Calculated properties

Q: What does HSE06 give for Cl6 Cr1 Mg1 (No. 148)?
A: The spin polarisation near the Fermi level is 99.96 %.

Q: What does HISS give for neutral cobalt on the niobium site (CoNb) in Co3 Cu1 Nb2 (No. 166) (24-atom cell)?
A: The spin polarisation near the Fermi level is 14.33 % and the largest spin moment on one atom is 2.095 μB.

Task: estimate the BEEF-vdW result for Ba1 O6 Rh1 Sc1 (No. 163) (remark: doubtful: the average over energy may be far from the value at the Fermi level itself, and can even change the other way).
Answer: spin polarisation near the Fermi level 23.88 %

Q: What does LDA give for B3 C1 Fe4 Y4 (No. 107) (remark: doubtful: the result may owe much to the strain of another method's geometry)?
A: The spin polarisation near the Fermi level is -34.88 % and the largest spin moment on one atom is 1.357 μB.

Task: estimate the r2SCAN result for Au9 Mn1 Ta2 (No. 123).
Answer: spin polarisation near the Fermi level -4.36 % and largest spin moment on one atom 4.585 μB

Task: estimate the PBEsol result for Co5 Mn3 Ni2 (No. 156) (on the lattice of Mn3Co5Pd2).
Answer: spin polarisation near the Fermi level -13.94 %

Task: estimate the r2SCAN result for Cr1 Ir3 Mn3 V1 (No. 187) (+2% uniaxial strain along [11-20], other dimensions held) (remark: doubtful).
Answer: spin polarisation near the Fermi level -17.97 % and largest spin moment on one atom 3.319 μB

Q: What does r2SCAN give for substitutional platinum on the iron site (PtFe) in Al3 Fe2 Si1 (No. 227) (1 in 8)?
A: The spin polarisation near the Fermi level is -0.64 % and the largest spin moment on one atom is 1.384 μB.